crystal & symmetry & theory & result \\
\hline
Ni5PdAl6 & Cmmm & DFT (r2SCAN) & nearest neighbours (Ni–Al) 2.46 Å; nearest neighbours (Pd–Al) 2.55 Å \\
BaAuScTe3 & P21/m & r2SCAN+rVV10 & nearest neighbours (Au–Te) 2.78 Å; nearest neighbours (Sc–Te) 2.89 Å; nearest neighbours (Ba–Te) 3.45 Å \\
Mn2TiV3(PO4)6 & P1 & r2SCAN+U & nearest neighbours (P–O) 1.50 Å; nearest neighbours (V–O) 1.85 Å; nearest neighbours (Ti–O) 1.86 Å; nearest neighbours (Mn–O) 2.19 Å \\
CrMnP2 & P21/m & DFT (r2SCAN) & nearest neighbours (Cr–P) 2.39 Å; nearest neighbours (Mn–P) 2.42 Å \\
C3H4N9O3Rb & P-1 & r2SCAN+rVV10 & nearest neighbours (O–H) 0.98 Å; nearest neighbours (C–H) 1.09 Å; nearest neighbours (O–N) 1.22 Å; nearest neighbours (N–N) 1.31 Å; nearest neighbours (C–N) 1.32 Å; nearest neighbours (Rb–N) 2.88 Å \\
TiTa3(PO4)6 & P1 & r2SCAN+U & nearest neighbours (P–O) 1.48 Å; nearest neighbours (Ta–O) 1.94 Å; nearest neighbours (Ti–O) 1.99 Å \\
SrAg6In4 & P-6 & DFT (r2SCAN) & nearest neighbours (Ag–In) 2.79 Å; nearest neighbours (Ag–Ag) 2.88 Å; nearest neighbours (Sr–Ag) 3.48 Å \\
Na2Hf2ZrS6 & C2/m & DFT (r2SCAN) & nearest neighbours (Hf–S) 2.56 Å; nearest neighbours (Zr–S) 2.60 Å; nearest neighbours (Na–S) 2.83 Å \\